DFT results

- rhombohedral Bi3Sb in R3m, rhombohedral, antimony-121 Mössbauer spectra: r2SCAN+rVV10 isomer shift (IS) at the Sb site relative to InSb -2.34 mm/s, Sb quadrupole coupling constant 2.64 mm/s, Sb-site Vzz -6.01 ×10²¹ V/m², ηQ(Sb) 0.00
- trigonal F9FeGa2 in P-3m1, trigonal: r2SCAN+U Pugh ratio (K/G) 2.10, longitudinal wave velocity 7.37 km s⁻¹, transverse acoustic velocity 3.98 km s⁻¹, mean sound velocity vm 4.44 km s⁻¹, Debye temperature 553 K, minimum lattice thermal conductivity κ_min 1.5 W m⁻¹ K⁻¹
- scheelite-type SrZnF4(001)/cubic AlAs(110) junction: r2SCAN+rVV10 interfacial work of separation 1.25 J m-2, minimum distance across the interface d_min 1.75 Å, interfacial dipole -1.28 eV
- orthorhombic CuS3SnY in Cmcm, orthorhombic: DFT (r2SCAN) m*h,b 0.59 m_e, hole effective mass along [100] 0.93 m_e, hole mass parallel to the c-axis 2.9 m_e
- HfCu2Ag in Fm-3m: DFT (r2SCAN) imaginary dielectric function ε2 (interband only) at 0.5 eV 95, imaginary dielectric function ε2 (interband only) at 0.75 eV 38, imaginary dielectric function ε2 (interband only) at 1 eV 25, imaginary dielectric function ε2 (interband only) at 1.25 eV 18, imaginary dielectric function ε2 (interband only) at 1.5 eV 14, imaginary dielectric function ε2 (interband only) at 2 eV 7.7
- SrGe3S4 in Pm, at 300 K: DFT (r2SCAN) phonon frequency at 50% of cumulative κ_lat (grain size 100 nm) 64 cm-1, phonon frequency at 90% of cumulative κ_lat (grain size 100 nm) 149 cm-1
- monoclinic silver zinc phosphate in P21/c, monoclinic, at 300 kelvin: DFT (r2SCAN) intragranular κ_lat along the a axis (grain size 100 nm) 0.72 W m⁻¹ K⁻¹, κL along c in a single 100 nm grain 0.80 W m⁻¹ K⁻¹
- ScNpTiO6 in P42nm: DFT (r2SCAN) dNN(Ti–O) 1.89 Å, dNN(Sc–O) 2.08 Å, dNN(Np–O) 2.11 Å
- triclinic GaInS2Te2Zn in P1, triclinic: r2SCAN+rVV10 occupied Ga 4s band center relative to the valence band maximum -7.30 eV, number of 4p electrons per gallium atom in filled states 1.8, number of 5s electrons per tellurium atom in filled states 1.7, occupied Te 5s band center relative to the valence band maximum -10.59 eV, number of 5p electrons per tellurium atom in filled states 4.4, occupied Te 5p band center relative to the valence band maximum -2.03 eV
- monoclinic FeNb2Ti2V in C2/m, monoclinic: DFT (PBEsol) density of states N(E) averaged over approximately EF ± 0.4 eV 0.976 states/eV per atom, shear modulus (VRH average) 56.81 GPa, E_Hill 153.4 GPa, highest zone-center phonon frequency of the computed cell 366.9 cm-1, ΔE_mix vs. R-3m Ti2V3Fe and R-3m Ti2Nb3Fe 23.60 meV atom⁻¹, Poisson's ratio (Hill) 0.350
- monoclinic Cu4Pd2Y3 in C2/m, monoclinic: DFT (r2SCAN) CIE L* 75, CIELAB a* 4, color parameter b* 0.00, chroma (C*ab) 4
- orthorhombic BiCuS4Sn in Imma, orthorhombic: HSE06 + spin-orbit coupling ratio of a-axis electrical conductivity to relaxation time at 300 K without doping 0.011 ×10¹⁸ per Ω m s, ratio of a-axis electrical conductivity to relaxation time at 600 K without doping 0.48 ×10¹⁸ per Ω m s, ratio of a-axis electrical conductivity to relaxation time at 900 K without doping 2.0 ×10¹⁸ per Ω m s, σbb/τ at zero doping and T = 300 K 0.0076 ×10¹⁸ per Ω m s, σbb/τ at zero doping and T = 600 K 0.35 ×10¹⁸ per Ω m s, σbb/τ at zero doping and T = 900 K 1.5 ×10¹⁸ per Ω m s